Computed values

Compound & Space group & Case & Method & Remark & Result \\
\hline
Sc4C2SbS & P-6m2 & - & r²SCAN & - & Sb 5p PDOS per atom integrated over occupied states 3.6; antimony 5p band centre (filled states only, Fermi level at zero) -3.06 eV; S 3p PDOS per atom integrated over occupied states 4.8; sulfur 3p band centre (filled states only, Fermi level at zero) -4.24 eV \\
Ag$_2$SF & No. 74 & - & r²SCAN & - & C$_{abs}$/V of a small sphere in water (400–700 nm) 25 μm²/μm³; C$_{abs}$/V of a small sphere in water (700–1350 nm) 14 μm²/μm³ \\
LaNiAuGe$_2$ & No. 119 & - & r²SCAN & - & nickel electric field gradient (V$_{zz}$) 0.86 ×10²¹ V/m²; (V$_{xx}$ − V$_{yy}$)/V$_{zz}$ at the Ni site 0.00 \\
CaSc$_2$MoO$_6$ & No. 1 & - & r²SCAN+U & - & net magnetization 0.00 μ_B/atom \\
Ba2LaBiO6 & C2/m & - & r²SCAN & - & static dielectric constant κ 23.7 \\
MgFeVMo$_3$O$_{14}$ & No. 1 & temperature: 300, grain: 50 & Boltzmann equation in r²SCAN+U & without scattering by spins & κ$_l$,avg (300 K, phonon BTE, r2SCAN+U) 1.04 W m⁻¹ K⁻¹; lattice thermal conductivity along the least conductive direction at 300 K (BTE, r2SCAN+U) 0.81 W m⁻¹ K⁻¹; lattice thermal conductivity anisotropy κ$_{max}$/κ$_{min}$ at 300 K (r2SCAN+U, BTE) 1.68; average κ$_{lat}$ (r2SCAN+U, 300 K, grain size 50 nm) 1.0 W m⁻¹ K⁻¹ \\
La$_3$RuGe$_2$ & No. 62 & - & r²SCAN & - & E$_{form}$ -0.78 eV per atom \\
CaYIr$_4$ & No. 216 & (001) plane strained biaxially by +2% & HISS & doubtful: the cell isn't fully relaxed & calculated bandgap energy 0.00 eV \\
CsCuOsBr$_6$ & No. 149 & - & r²SCAN+rVV10 & - & E$_{form}$ -0.62 eV per atom \\
SrTi3(BO3)4 & C2 & - & r²SCAN+U and HSE06 & - & optical permittivity ε$_{opt}$ 3.81; ionic dielectric constant 10.3; refractive index n 1.95; Δn 0.089; reflectivity below the band gap 0.104; electronic dipole polarizability 24.2 Å³ per formula unit \\
Ba$_2$CaCu$_3$F$_{14}$ & No. 15 & at a temperature of 300 K & r²SCAN & - & lattice contribution to the thermal conductivity parallel to a 1.0 W m⁻¹ K⁻¹; κ$_L$ along b 1.5 W m⁻¹ K⁻¹; lattice thermal conductivity along the c axis 1.2 W m⁻¹ K⁻¹ \\
Dy$_2$Pt$_9$Ge$_3$ & No. 15 & - & r²SCAN & - & intraband plasma frequency 1.88 eV; r.m.s. Fermi speed 2.63 ×10⁵ m/s; figure of merit ρ$_{0λ}$ 40.9 ×10⁻¹⁶ Ω m²; min. plasma freq. 1.48 eV; maximum plasma frequency 2.09 eV; best-axis ρλ 34.3 ×10⁻¹⁶ Ω m² \\